First-principles data

* CaV2O6 (C222): r2SCAN average net Bader charge per Ca atom 1.68 e, average net Bader charge per V atom 2.27 e, average net Bader charge per O atom -1.04 e
* Ca2AuGa5 (No. 63): r2SCAN average net Bader charge per Ca atom 1.40 e, average net Bader charge per Au atom -1.36 e, average net Bader charge per Ga atom -0.29 e
* FrLa3F10 (No. 225): r2SCAN average net Bader charge per Fr atom 0.95 e, average net Bader charge per La atom 2.38 e, average net Bader charge per F atom -0.81 e
* Ba2Ta2O7 (No. 12): r2SCAN average net Bader charge per Ba atom 1.66 e, average net Bader charge per Ta atom 2.81 e, average net Bader charge per O atom -1.28 e
* Au6Zn2In (No. 12): r2SCAN average net Bader charge per Au atom -0.37 e, average net Bader charge per Zn atom 0.67 e, average net Bader charge per In atom 0.88 e
* AgPF6 (R-3m): r2SCAN+rVV10 average net Bader charge per Ag atom 0.89 e, average net Bader charge per P atom 4.00 e, average net Bader charge per F atom -0.81 e
* Na3Ca2RhO6 (No. 12): r2SCAN average net Bader charge per Na atom 0.86 e, average net Bader charge per Ca atom 1.53 e, average net Bader charge per Rh atom 1.75 e, average net Bader charge per O atom -1.23 e
* SrPt2Al5 (Immm): r2SCAN average net Bader charge per Sr atom 1.39 e, average net Bader charge per Pt atom -4.25 e, average net Bader charge per Al atom 1.42 e
* Cs2SrUSe4 (No. 10): r2SCAN+rVV10 average net Bader charge per Cs atom 0.77 e, average net Bader charge per Sr atom 1.50 e, average net Bader charge per U atom 2.01 e, average net Bader charge per Se atom -1.26 e
* TiCuZn2 (F-43m): r2SCAN average net Bader charge per Ti atom 1.29 e, average net Bader charge per Cu atom -0.70 e, average net Bader charge per Zn atom -0.29 e
* HfZn2Al5 (No. 12): r2SCAN average net Bader charge per Hf atom 0.70 e, average net Bader charge per Zn atom -0.64 e, average net Bader charge per Al atom 0.12 e
* Ca2BN2 (No. 139): r2SCAN average net Bader charge per Ca atom 1.45 e, average net Bader charge per B atom 2.05 e, average net Bader charge per N atom -2.41 e
* Ca3Ga2O6 (No. 139): r2SCAN average net Bader charge per Ca atom 1.59 e, average net Bader charge per Ga atom 1.93 e, average net Bader charge per O atom -1.44 e
* CdGa4Bi4S (No. 160): r2SCAN+rVV10 average net Bader charge per Cd atom 0.74 e, average net Bader charge per Ga atom 0.34 e, average net Bader charge per Bi atom -0.29 e, average net Bader charge per S atom -0.94 e
* Ba3Sn2As4 (No. 14): r2SCAN+rVV10 average net Bader charge per Ba atom 1.36 e, average net Bader charge per Sn atom 0.53 e, average net Bader charge per As atom -1.28 e
* FePdAl2 (No. 123): r2SCAN average net Bader charge per Fe atom -2.04 e, average net Bader charge per Pd atom -1.56 e, average net Bader charge per Al atom 1.80 e